Computed values

At the r²SCAN+U level, triclinic Lu<sub>2</sub>Co(SO<sub>4</sub>)<sub>2</sub>(TeO<sub>3</sub>)<sub>2</sub> (P-1) (at 600 K) shows a phonon frequency at 50% of cumulative κ<sub>lat</sub> (grain size 100 nm) of 42 1/cm and a phonon frequency at 90% of cumulative κ<sub>lat</sub> (grain size 100 nm) of 233 1/cm.
According to r2SCAN, SrIrInSn (R3m) has a ρλ figure of merit along the worst transport axis of 20.1 ×10⁻¹⁶ Ω m².
At the r²SCAN+rVV10 level, Sr<sub>3</sub>SiO(100) covered by YRh<sub>2</sub>(110) shows a shortest interfacial contact distance of 2.40 Å and an interfacial dipole energy of 2.19 eV.
According to r2SCAN, rhombohedral Mg<sub>4</sub>GeS<sub>5</sub> (R-3m) has a V/N of 18.2 Å^3/atom.
At the DD-RSH-CAM level, N on O's site in SrVO2(SeO3)F (Pbca) (site 8c at 0.23 0.04 0.06) (remark: further charges may be stable) shows a (+3/+2) level relative to the valence band maximum of 1.76 eV, a (+3/+2) level's depth below the conduction band minimum of 4.58 eV, a (+2/+1) level relative to the valence band maximum of 2.02 eV, a (+2/+1) level's depth below the conduction band minimum of 4.32 eV, a (+1/0) level relative to the valence band maximum of 2.98 eV and a (+1/0) level's depth below the conduction band minimum of 3.36 eV.
According to r2SCAN, a-Ni<sub>55</sub>Al<sub>14</sub>B<sub>11</sub>N<sub>20</sub> (remark: a learned potential made the glass) has a density of 6.446 g cm⁻³ and a formation energy of -0.207 eV per atom.
According to r2SCAN, rhombohedral Sr<sub>3</sub>LaRhO<sub>6</sub> (R-3c) has a bulk/shear modulus ratio of 1.97, a longitudinal speed of sound of 5.52 km s⁻¹, a speed of sound (transverse waves) of 3.04 km s⁻¹, a mean acoustic wave velocity of 3.39 km s⁻¹, a Debye temp. of 411 K and a minimal lattice thermal conductivity (k<sub>min</sub>) of 1.1 W/m·K.
At the r²SCAN+U level, rhombohedral Li<sub>3</sub>NiFe<sub>3</sub>O<sub>8</sub> (R-3m) shows an average partial charge on lithium by Bader partitioning of 0.91 e, an average partial charge on nickel by Bader partitioning of 1.51 e, an average partial charge on iron by Bader partitioning of 1.89 e and an average partial charge on oxygen by Bader partitioning of -1.24 e.
According to r2SCAN, a (10-13)-oriented surface of trigonal YZr<sub>2</sub>N<sub>3</sub> (P-3m1) has a work function of 2.43 eV.
Experimentally, Ni on CdS has a Schottky barrier for electrons of 0.45 eV (298 K, vacuum-cleaved surface, photoresponse). At the r²SCAN+rVV10 with HSE06 band edges level, hexagonal CdS(11-20) with a Ni(110) overlayer (remark: this method failed a lab check: a barrier's change between two metals on one substrate) shows an n-type barrier height of -0.00653 eV and a p-type barrier height of 2.20 eV.
At the r²SCAN+rVV10 level, orthorhombic Cs<sub>4</sub>Li<sub>2</sub>WNiAs<sub>4</sub> (I222) shows a magnetization M of 0.00 Bohr magnetons per atom.
At the r2SCAN level, orthorhombic La<sub>2</sub>IrPdSi<sub>4</sub> (Amm2) shows a 5d-projected local density of states at the Fermi level per eV per lanthanum atom of 0.54, a 4f-projected local density of states at the Fermi level per eV per lanthanum atom of 0.085, a 5d-projected local density of states at the Fermi level per eV per iridium atom of 0.37, a 4d-projected local density of states at the Fermi level per eV per palladium atom of 0.19 and a 3p-projected local density of states at the Fermi level per eV per silicon atom of 0.29.
According to r2SCAN, tetragonal TaSi<sub>2</sub> (I4/mmm) has a single-crystal elastic constant C11 of 289 GPa, a single-crystal elastic constant C12 of 148 GPa, a single-crystal elastic constant C13 of 106 GPa, a single-crystal elastic constant C33 of 449 GPa, a single-crystal elastic constant C44 of 204 GPa and a single-crystal elastic constant C66 of 206 GPa.
At the r2SCAN level, tetragonal Ca<sub>2</sub>ScPt<sub>7</sub>Si<sub>3</sub> (I-4m2) shows a V/N of 17.4 Å^3/atom.
At the r²SCAN with hybrid band edges level, the a-CaZrO<sub>3</sub>–4H-SiC interface (remark: a learned potential made the glass) shows a VBM of 4H-SiC relative to CaZrO<sub>3</sub> of 2.54 eV.
According to r2SCAN, orthorhombic AgMgO<sub>2</sub> (Cmmm) has a B<sub>0</sub> of 137 GPa.
At the r²SCAN and HSE06 level, tetragonal ScRuSbO<sub>6</sub> (P4<sub>2</sub>nm) shows a strongest IR peak position of 445 1/cm, an infrared intensity I<sub>IR</sub> of the strongest IR-active phonon of 2987 km/mol, a sum of IR intensities of 10690 km/mol and a highest polar LO phonon frequency of 792 1/cm.
According to r²SCAN+rVV10, Fr5NpO6 (C2/m) has a V/N of 24.5 Å^3/atom.
According to RPA@r²SCAN, hexagonal CoAl<sub>2</sub>Si (P6<sub>3</sub>/mmc) has a formation energy from the elements of -0.19 eV per atom.
At the PBEsol level, rhombohedral B<sub>2</sub>Al<sub>5</sub>As<sub>4</sub>Sb<sub>3</sub> (R3m) shows a V/N of 22.6 Å^3/atom.
According to r2SCAN, orthorhombic Ca<sub>2</sub>IrCuAl (Imm2) has a single-crystal elastic constant C11 of 138 GPa, a single-crystal elastic constant C12 of 46.0 GPa, a single-crystal elastic constant C13 of 58.4 GPa, a single-crystal elastic constant C22 of 98.2 GPa, a single-crystal elastic constant C23 of 43.8 GPa and a single-crystal elastic constant C33 of 134 GPa.
At the r2SCAN level, tetragonal LaScP (I4/mmm) shows a d ln M/d ln V of 1.41 and an incompressibility K of 70.4 GPa.
According to r²SCAN+rVV10, Eu5In2Sb6 (Pbam) has an interband imaginary permittivity ε″ at 0.5 eV of 17, an interband imaginary permittivity ε″ at 0.75 eV of 8.6, an interband imaginary permittivity ε″ at 1 eV of 8.0, an interband imaginary permittivity ε″ at 1.25 eV of 7.5, an interband imaginary permittivity ε″ at 1.5 eV of 6.9 and an interband imaginary permittivity ε″ at 2 eV of 8.7.
According to r2SCAN, orthorhombic ordered Pd<sub>2</sub>Sb<sub>0.5</sub>P<sub>0.5</sub> (Cmc2<sub>1</sub>) has a V/N of 16.3 Å^3/atom.